Calculated properties

[DFT (PBEsol)] rutile IrO2, biaxially strained by -1.2% in the (001) plane: ρ0 × λ (∥ c) = 14.61 10⁻¹⁶ Ω m², strain energy Es = 4.569 meV per atom, average in-plane normal stress (+ tensile, − compressive) = -6.027 GPa